Ni4BSi [P4/mmm] by PBEsol+DMFT -> largest lasting moment of a d shell in the paramagnet 0.024 μB, largest instantaneous moment of a d shell 1.014 μB, mass enhancement of the quasiparticles 1.209
Hf2Mo3 [R-3m] by PBEsol+DMFT -> largest lasting moment of a d shell in the paramagnet 0.108 μB, largest instantaneous moment of a d shell 1.760 μB, mass enhancement of the quasiparticles 1.074
NiFe [P4_2/mmc], starting from the P42/mmc structure by PBEsol+DMFT -> largest lasting moment of a d shell in the paramagnet 2.198 μB, largest instantaneous moment of a d shell 2.562 μB
BaLaRuO4 [I4mm] by PBEsol+DMFT -> largest lasting moment of a d shell in the paramagnet 0.569 μB, largest instantaneous moment of a d shell 1.373 μB, mass enhancement of the quasiparticles 1.910
Zn3Pt6CoNi2 [C2/m], in the Mg3Pt6CoNi2 lattice by PBEsol+DMFT -> largest lasting moment of a d shell in the paramagnet 1.765 μB, largest instantaneous moment of a d shell 1.961 μB
Ti4CN3 [Amm2] by PBEsol+DMFT -> largest lasting moment of a d shell in the paramagnet 0.201 μB, largest instantaneous moment of a d shell 1.462 μB, mass enhancement of the quasiparticles 1.241
YRuPt [Imma] by PBEsol+DMFT -> largest lasting moment of a d shell in the paramagnet 0.129 μB, largest instantaneous moment of a d shell 1.546 μB, mass enhancement of the quasiparticles 1.125
orthorhombic CuGeO3, -1% uniaxial strain parallel to [010] by PBEsol+DMFT (remark: not the ground state) -> largest lasting moment of a d shell in the paramagnet 0.860 μB, largest instantaneous moment of a d shell 0.939 μB
CrGaSe3 [Cmc2_1], nanosheet, 1 ML by PBEsol+DMFT -> largest lasting moment of a d shell in the paramagnet 3.243 μB, largest instantaneous moment of a d shell 3.442 μB
PtMo2Se4Te2 [P3m1] by PBEsol+DMFT -> largest lasting moment of a d shell in the paramagnet 0.063 μB, largest instantaneous moment of a d shell 1.782 μB, mass enhancement of the quasiparticles 1.010
BaNiS2O8 [R-3], in the BaNiSe2O8 lattice by PBEsol+DMFT -> largest lasting moment of a d shell in the paramagnet 1.894 μB, largest instantaneous moment of a d shell 1.923 μB
Mn4IrRhSi2 [P-4m2] by PBEsol+DMFT -> largest lasting moment of a d shell in the paramagnet 3.002 μB, largest instantaneous moment of a d shell 3.271 μB
ordered Hf0.5Ti0.5SeTe [P3m1] by PBEsol+DMFT -> largest lasting moment of a d shell in the paramagnet 0.110 μB, largest instantaneous moment of a d shell 1.498 μB, mass enhancement of the quasiparticles 1.115
V5Mn6Si [Cmmm] by PBEsol+DMFT -> largest lasting moment of a d shell in the paramagnet 0.230 μB, largest instantaneous moment of a d shell 1.866 μB, mass enhancement of the quasiparticles 1.311
Co2AlSi2 [P-3m1], shear strain of +3.38% between the [1-100] and [11-20] directions by PBEsol+DMFT -> largest lasting moment of a d shell in the paramagnet 0.040 μB, largest instantaneous moment of a d shell 1.284 μB, mass enhancement of the quasiparticles 1.183
WFeRu6 [P4/mmm], shear strain of +3.38% between the [001] and [110] directions by PBEsol+DMFT (remark: not the ground state) -> largest lasting moment of a d shell in the paramagnet 1.181 μB, largest instantaneous moment of a d shell 2.162 μB, mass enhancement of the quasiparticles 1.627